Simulation summary

CsK2Sn2Cl7 (Imm2), 119Sn Mössbauer spectrum
functional: r2SCAN+rVV10
Sn isomer shift relative to CaSnO₃ or SnO₂: 3.85 mm/s
quadrupole splitting ΔE_Q of Sn: 1.07 mm/s
tin electric field gradient (V_zz): -12.5 ×10²¹ V/m²
EFG asymmetry parameter η at the Sn site: 0.46

LaPt₃Sn (P4mm), 119Sn Mössbauer parameters
functional: r²SCAN
Sn isomer shift relative to CaSnO₃ or SnO₂: 1.62 mm/s
quadrupole splitting ΔE_Q of Sn: 1.03 mm/s
tin electric field gradient (V_zz): -12.5 ×10²¹ V/m²
EFG asymmetry parameter η at the Sn site: 0.00

CsAuSnS₃ (C2/m), 119Sn Mössbauer parameters
functional: r2SCAN+rVV10
Sn isomer shift relative to CaSnO₃ or SnO₂: 1.41 mm/s
quadrupole splitting ΔE_Q of Sn: -1.12 mm/s
tin electric field gradient (V_zz): 12.4 ×10²¹ V/m²
EFG asymmetry parameter η at the Sn site: 0.76

MnCoRuSn (F4̄3m), 119Sn Mössbauer parameters
functional: r²SCAN
Sn isomer shift relative to CaSnO₃ or SnO₂: 1.24 mm/s
quadrupole splitting ΔE_Q of Sn: -0.20 mm/s
tin electric field gradient (V_zz): 2.46 ×10²¹ V/m²
EFG asymmetry parameter η at the Sn site: 0.00

AgSnP₂Se₆ (C2), 119Sn Mössbauer parameters
functional: r2SCAN+rVV10
Sn isomer shift relative to CaSnO₃ or SnO₂: 2.99 mm/s
quadrupole splitting ΔE_Q of Sn: 0.10 mm/s
tin electric field gradient (V_zz): -1.10 ×10²¹ V/m²
EFG asymmetry parameter η at the Sn site: 0.77

vacancy-ordered double perovskite Cs₂SnI₆, 119Sn Mössbauer parameters
functional: r2SCAN+rVV10
Sn isomer shift relative to CaSnO₃ or SnO₂: 1.44 mm/s
quadrupole splitting ΔE_Q of Sn: 0.00 mm/s

Mg2SnN (P63/mmc), 119Sn Mössbauer spectrum
functional: r²SCAN
Sn isomer shift relative to CaSnO₃ or SnO₂: 2.51 mm/s
quadrupole splitting ΔE_Q of Sn: 2.03 mm/s
tin electric field gradient (V_zz): -24.5 ×10²¹ V/m²
EFG asymmetry parameter η at the Sn site: 0.00

Pt₂AgSn (P4/mmm), 119Sn Mössbauer parameters
functional: r²SCAN
Sn isomer shift relative to CaSnO₃ or SnO₂: 1.51 mm/s
quadrupole splitting ΔE_Q of Sn: 0.44 mm/s
tin electric field gradient (V_zz): -5.32 ×10²¹ V/m²
EFG asymmetry parameter η at the Sn site: 0.00

NpSn₂Cl₈ (C2/m), 119Sn Mössbauer parameters
functional: r2SCAN+rVV10
Sn isomer shift relative to CaSnO₃ or SnO₂: 4.22 mm/s
quadrupole splitting ΔE_Q of Sn: 0.84 mm/s
tin electric field gradient (V_zz): -9.08 ×10²¹ V/m²
EFG asymmetry parameter η at the Sn site: 0.88

Ni₃SnSe₄ (C2), 119Sn Mössbauer parameters
functional: r²SCAN
Sn isomer shift relative to CaSnO₃ or SnO₂: 2.33 mm/s
quadrupole splitting ΔE_Q of Sn: -0.07 mm/s
tin electric field gradient (V_zz): 0.80 ×10²¹ V/m²
EFG asymmetry parameter η at the Sn site: 0.72

SnVSe₂ (P6̄m2), 119Sn Mössbauer parameters
functional: r²SCAN
Sn isomer shift relative to CaSnO₃ or SnO₂: 3.10 mm/s
quadrupole splitting ΔE_Q of Sn: -1.06 mm/s
tin electric field gradient (V_zz): 12.8 ×10²¹ V/m²
EFG asymmetry parameter η at the Sn site: 0.09

LaAu₄Sn₁₂ (Im3̄), 119Sn Mössbauer parameters
functional: r²SCAN
Sn isomer shift relative to CaSnO₃ or SnO₂: 2.19 mm/s
quadrupole splitting ΔE_Q of Sn: 0.52 mm/s
tin electric field gradient (V_zz): -5.70 ×10²¹ V/m²
EFG asymmetry parameter η at the Sn site: 0.77

Y₂Pt₄SnSi₃ (P4̄m2), 119Sn Mössbauer parameters
functional: r²SCAN
Sn isomer shift relative to CaSnO₃ or SnO₂: 1.43 mm/s
quadrupole splitting ΔE_Q of Sn: 0.94 mm/s
tin electric field gradient (V_zz): -11.4 ×10²¹ V/m²
EFG asymmetry parameter η at the Sn site: 0.00

YMgNi₄Sn₂ (R3̄m), 119Sn Mössbauer parameters
functional: r²SCAN
Sn isomer shift relative to CaSnO₃ or SnO₂: 1.42 mm/s
quadrupole splitting ΔE_Q of Sn: -0.84 mm/s
tin electric field gradient (V_zz): 10.2 ×10²¹ V/m²
EFG asymmetry parameter η at the Sn site: 0.00

TiPd₁₄Sn (P4/mmm), 119Sn Mössbauer parameters
functional: r²SCAN
Sn isomer shift relative to CaSnO₃ or SnO₂: 1.38 mm/s
quadrupole splitting ΔE_Q of Sn: 0.17 mm/s
tin electric field gradient (V_zz): -2.04 ×10²¹ V/m²
EFG asymmetry parameter η at the Sn site: 0.00

Ca₂Lu₂Sn₂O (I4/mmm), 119Sn Mössbauer parameters
functional: r²SCAN
Sn isomer shift relative to CaSnO₃ or SnO₂: 1.74 mm/s
quadrupole splitting ΔE_Q of Sn: 0.23 mm/s
tin electric field gradient (V_zz): -2.79 ×10²¹ V/m²
EFG asymmetry parameter η at the Sn site: 0.00

BaAu₂SnTe₄ (I222), 119Sn Mössbauer parameters
functional: r2SCAN+rVV10
Sn isomer shift relative to CaSnO₃ or SnO₂: 1.95 mm/s
quadrupole splitting ΔE_Q of Sn: 0.10 mm/s
tin electric field gradient (V_zz): 1.00 ×10²¹ V/m²
EFG asymmetry parameter η at the Sn site: 0.99